ensemble Monte Carlo (on r²SCAN's valleys corrected by HSE06, with an input set by hand) predicts that InSiS3 (R-3) (bands: hse06, direction: fastest, kelvin: 300, field: 100, length: 50, mass: 0.325) (remark: with an input chosen by hand) has a maximum electron drift velocity of 1.00 10⁷ cm/s, an electric field to reach 90% of the maximum electron drift velocity of 96 kV/cm, an electron peak-velocity field of 130 kV/cm, a (v_peak − v_d(2E_peak))/v_peak for electrons of 26 %, an electron drift velocity at 100 kV/cm of 0.92 10⁷ cm/s and an average carrier energy for electrons under a 100 kV/cm applied field of 0.103 eV.
HSE06+D3(BJ) predicts that Hf2 S4 Se2 Sn1 (P3m1, no. 156) (biaxially strained by +1.5% in the (0001) plane) has an onset of the high-absorption region (α ≥ 10/μm) of 2.595 eV, a power reflection coefficient at 589 nm of 27.29 %, a refractive index n (λ = 589 nm) of 3.188, an optical extinction coefficient at a wavelength of 589 nm of 0.007, a refractive index n (λ = 193 nm) of 2.473 and an optical extinction coefficient at a wavelength of 193 nm of 1.712.
HSE06+SOC predicts that n-type conduction in Cu2 Ge1 Te4 Zn1 (I-42m, no. 121) has a peak τ-scaled power factor σS²/τ at room temperature of 3.7 ×10¹⁰ W/(m K² s), a peak τ-scaled power factor σS²/τ at 600 K of 11 ×10¹⁰ W/(m K² s) and a peak τ-scaled power factor σS²/τ at 900 K of 20 ×10¹⁰ W/(m K² s).
r²SCAN gives Ni2 Pd3 (I4/mmm, no. 139) a cell volume per atom of 13.3 Å³/atom.
r²SCAN gives Ga1 Li1 O6 Si2 (P2_1/c, no. 14) a conduction-band effective mass at 3° from [101] of 0.44 m_e, an electron effective mass along [010] of 0.46 m_e and an effective electron mass at 23° to the c direction of 0.51 m_e.
HSE gives Sb2Te2S (R-3m) a calculated direct gap E_g^dir of 0.46 eV.
r²SCAN+rVV10 shifted to the HSE06 gap predicts that C16H19NO2S (P-1, no. 2) has a long-wavelength refractive index of 1.75, an ε_∞ of 3.08, a refractive index n (λ = 589 nm) of 1.80, a Δn(λ → ∞) of 0.268, a birefringence at a wavelength of 589 nm of 0.301 and an Abbe value of 24.
HSE predicts that Mo3 Ta5 (110) (P4/mmm, no. 123) (film 6.8 angstroms in thickness) has a calculated band-gap energy of 0.00 eV.
HSE gives Mg2Zn6SeSTe6 (Cm) an a-axis length of 28.05 Å, a b-axis lattice constant of 4.294 Å, a c lattice constant of 7.433 Å, a D_calc of 4.907 g/cm³, an average nearest-neighbour interatomic distance of 2.570 Å and an interaxial angle β in the conventional cell of 95.04 °.
r²SCAN predicts that Ru4 Ta3 (P-1, no. 2) (treated as non-magnetic) has a ΔH_f of -0.40 eV per atom.
HSE gives a Cl interstitial defect in melt-quenched amorphous O0.6Sr0.2Ti0.2 (arithmetic mean over sites) (remark: this method failed its lab check; a learned potential made the glass) a donor level (0/+1) above E_v of 1.95 eV, a donor level (0/+1) below E_c of 2.86 eV, an acceptor level (-1/0) above E_v of 1.18 eV, an acceptor level (-1/0) below E_c of 3.63 eV, a transition level (-1/+1) above E_v of 1.56 eV and a transition level (-1/+1) below E_c of 3.24 eV.
B3PW91 predicts that Br2 F4 Ge1 Rb2 (I4/mmm, no. 139) ((100)-plane biaxial strain: +2.25%, cell clamped out of plane) has a calculated band-gap energy of 5.65 eV.
GGA-PBEsol predicts that Al1 As1 S1 Zn1 (R3m, no. 160) has a lowest optical phonon frequency at Γ (imaginary shown as negative) of 68.49 cm^-1.
r²SCAN predicts that Fe1 Rh1 V4 (P4/mmm, no. 123) has a μ_Fe of 2.35 μB.
r²SCAN predicts that Ca1 La3 O4 Se3 (010) (Amm2, no. 38) (terminated by Ca1 La3 O4 Se3 over Ca1 La3 O4 Se3) has a surface formation energy of 0.80 J m⁻².
r²SCAN gives As4 Be1 Ge2 Zn1 (I-4, no. 82) a minimum Be–As interatomic distance of 2.28 Å, a minimum Ge–As interatomic distance of 2.43 Å and a minimum Zn–As interatomic distance of 2.43 Å.